Calculated properties

HSE06 run on Sr2Au3Ge (R-3m), -0.75% isotropic strain within the (0001) plane finished: electronic DOS in a window of about ±0.2 eV centered on the Fermi energy = 0.406 states/eV per atom, strain energy E_s = 0.660 meV atom⁻¹, mean in-plane stress (negative in compression) = -0.586 GPa
AM05 run on rhombohedral Bi (R-3m), +1.5% shear strain between [1-100] and [11-20] (remark: doubtful: the k-mesh, or the interpolation on it, may be too coarse) finished: electronic DOS in a window of about ±0.2 eV centered on the Fermi energy = 0.117 states/eV per atom
LDA run on tetragonal SrCuO2 finished: electronic DOS in a window of about ±0.2 eV centered on the Fermi energy = 0.181 states/eV per atom, mean Fermi velocity ⟨v_F⟩ = 6.666 10⁵ m/s
r2SCAN run on Pt2NiAg, (11-20)-cut slab, approx. thickness 8 Å, Au instead of the outermost Ag finished: electronic DOS in a window of about ±0.2 eV centered on the Fermi energy = 0.688 states/eV per atom, spin polarization ratio near the Fermi energy = -49.94 %, maximum local spin moment = 1.144 Bohr magnetons
HSE06 run on BaZrPd2Sb2 (P-3m1) finished: electronic DOS in a window of about ±0.2 eV centered on the Fermi energy = 0.284 states/eV per atom
LDA run on PtAg3, (010)-cut slab, film thickness ~8 Å, {110}-oriented with respect to the parent cubic axes, Au in place of the outermost Ag finished: electronic DOS in a window of about ±0.2 eV centered on the Fermi energy = 0.326 states/eV per atom
PBEsol run on D019 MoIr3, -0.75% isotropic strain within the (0001) plane finished: electronic DOS in a window of about ±0.2 eV centered on the Fermi energy = 0.570 states/eV per atom, strain energy E_s = 3.799 meV atom⁻¹, mean in-plane stress (negative in compression) = -5.886 GPa
MN15-L run on CoPd (R-3m), under 12 GPa finished: electronic DOS in a window of about ±0.2 eV centered on the Fermi energy = 0.844 states/eV per atom, mean Fermi velocity ⟨v_F⟩ = 4.317 10⁵ m/s, spin polarization ratio near the Fermi energy = -74.83 %, maximum local spin moment = 2.162 Bohr magnetons [experiment: CoPd (phase not stated) at ambient pressure: ordered moment = 2 μB (for Co, neutron diffraction)]
BEEF-vdW run on TaFe2Rh (I4/mmm) finished: electronic DOS in a window of about ±0.2 eV centered on the Fermi energy = 0.829 states/eV per atom, mean Fermi velocity ⟨v_F⟩ = 3.058 10⁵ m/s, spin polarization ratio near the Fermi energy = -65.50 %, maximum local spin moment = 2.410 Bohr magnetons
HSE06 run on Sc2RuPd (P4/mmm), (110) surface plane, 9.1 Å thick finished: electronic DOS in a window of about ±0.2 eV centered on the Fermi energy = 0.507 states/eV per atom
LDA run on SnGe6C (P3m1), under uniaxial strain of +2.25% in the [0001] direction finished: electronic DOS in a window of about ±0.2 eV centered on the Fermi energy = 0.258 states/eV per atom, strain energy E_s = 5.287 meV atom⁻¹, uniaxial stress σ (positive in tension) = 3.424 GPa
AM05 run on Ca5In4Sn (P4/mmm) finished: electronic DOS in a window of about ±0.2 eV centered on the Fermi energy = 0.495 states/eV per atom
PBEsol run on W2MoCo3 (Pmm2), at 3 GPa finished: electronic DOS in a window of about ±0.2 eV centered on the Fermi energy = 1.116 states/eV per atom
r2SCAN+D3(BJ) run on rock-salt InP (Fm-3m) finished: electronic DOS in a window of about ±0.2 eV centered on the Fermi energy = 0.489 states/eV per atom, mean Fermi velocity ⟨v_F⟩ = 7.155 10⁵ m/s
LDA run on ScNiGa (P-62m), in the ScPdGa lattice finished: electronic DOS in a window of about ±0.2 eV centered on the Fermi energy = 0.811 states/eV per atom
r2SCAN run on Hf4CrCN4 (I4mm) finished: electronic DOS in a window of about ±0.2 eV centered on the Fermi energy = 0.250 states/eV per atom, spin polarization ratio near the Fermi energy = 10.16 %, maximum local spin moment = 3.102 Bohr magnetons
HSE06+D3(BJ) run on HfBiTe, 2D sheet, bilayer, 180° twist, Te on top of Hf finished: electronic DOS in a window of about ±0.2 eV centered on the Fermi energy = 0.358 states/eV per atom
SCAN+rVV10 run on FeCo3Pd (Imm2) finished: electronic DOS in a window of about ±0.2 eV centered on the Fermi energy = 0.699 states/eV per atom, spin polarization ratio near the Fermi energy = -61.31 %, maximum local spin moment = 2.868 Bohr magnetons
HSE06 run on LiIrPb2O6 (R3) finished: electronic DOS in a window of about ±0.2 eV centered on the Fermi energy = 0.301 states/eV per atom, G_Hill = 46.08 GPa, aggregate Young's modulus Y (VRH) = 114.8 GPa, single-crystal elastic constant C11 = 184.5 GPa, single-crystal elastic constant C12 = 71.33 GPa, single-crystal elastic constant C13 = 40.77 GPa
PBEsol run on Ca2Pd6Si (R-3m) finished: electronic DOS in a window of about ±0.2 eV centered on the Fermi energy = 0.241 states/eV per atom
optB88-vdW run on WRu2Co (Pmm2), in the NbRu2Co lattice finished: electronic DOS in a window of about ±0.2 eV centered on the Fermi energy = 0.876 states/eV per atom
SCAN+rVV10 run on RuCu3Al (I4mm) finished: electronic DOS in a window of about ±0.2 eV centered on the Fermi energy = 0.684 states/eV per atom
HSE06 run on V2Rh3 (Immm), under 12 GPa finished: electronic DOS in a window of about ±0.2 eV centered on the Fermi energy = 0.636 states/eV per atom
PBEsol run on Au9Sn (C2/m), (010) surface, 6.2 Å film finished: electronic DOS in a window of about ±0.2 eV centered on the Fermi energy = 0.337 states/eV per atom